First-principles data

MS-PBEl run on VMnFeIn (F-43m) (remark: doubtful) finished: volume of the conventional unit cell = 243.0 Å³, number of formula units Z = 4